First-principles data

Formula, Symmetry, Case, Method, Remark, Result
WMo3Te6Se2, P-6m2, -, r²SCAN+SOC, "The undoped crystal's own electrons and holes change the coefficient by 10 μV/K or more up to 10¹⁹ per cm³ at 600 K and up to 10²⁰ at 900 K, and the second set's often at heavier doping and lower temperature too. Those values, of which some even have their sign reversed, hang on the gap, and on giving electrons and holes the same relaxation time. r2SCAN usually makes a gap too narrow", intrinsic σ/τ along the a axis at 300 K 0.0011 ×10¹⁸ per Ω m s; intrinsic σ/τ along the a axis at 600 K 0.16 ×10¹⁸ per Ω m s; intrinsic σ/τ along the a axis at 900 K 1.0 ×10¹⁸ per Ω m s
Ag4In3, I4/mmm, -, r²SCAN, -, per-atom electron population of the occupied Ag(4d) states 9.8; Ag 4d-band center vs. EF (occupied states) -5.20 eV; per-atom electron population of the occupied In(5s) states 1.3; In 5s-band center vs. EF (occupied states) -5.42 eV; per-atom electron population of the occupied In(5p) states 2.2; In 5p-band center vs. EF (occupied states) -3.52 eV
Y3AgPd2Si2Ge, Amm2, +2% uniaxial strain along [100], r²SCAN, -, cell volume per atom 19.4 A^3/atom
YAlC, Cmcm, -, HSE06+SOC, -, "Sa (undoped, 300 K) -20 μV K⁻¹; Sa (undoped, 600 K) -34 μV K⁻¹; Sa (undoped, 900 K) -37 μV K⁻¹; undoped b-axis Seebeck coefficient at 300 K -7 μV K⁻¹; undoped b-axis Seebeck coefficient at 600 K -11 μV K⁻¹; undoped b-axis Seebeck coefficient at 900 K -11 μV K⁻¹"
Au3SbSe2S2, C2, (20-1)-oriented surface, r²SCAN+rVV10, -, CBM depth below vacuum (semi-local functional) 4.98 eV; surface ionization potential (semilocal DFT) 5.76 eV
C16H15Br3S2, P-1, -, r²SCAN+rVV10 shifted to the HSE06 gap, -, energy at which direct absorption first reaches 1 per micrometre 3.41 eV; computed absorption threshold measured from the band-gap energy 0.00 eV; energy at which direct absorption first reaches 10 per micrometre 3.45 eV; direct absorption coefficient at 589 nm 0.00 per μm; limiting efficiency of a 0.5-micrometre-thick solar cell based on the direct absorption spectrum 1.7 %
Cu3GaAl2Se6, C2, "(001)-oriented surface, top layer CuAlSe2, then CuAlSe2 and CuAlSe2, from the bulk band edges", r²SCAN, -, surface electron affinity (EA) 4.14 eV
KHg2ScCl8, P-1, -, r²SCAN+rVV10, -, average volume of potassium atoms by Bader partitioning 21.4 Å3; average volume of mercury atoms by Bader partitioning 23.0 Å3; average volume of scandium atoms by Bader partitioning 9.7 Å3; average volume of chlorine atoms by Bader partitioning 31.0 Å3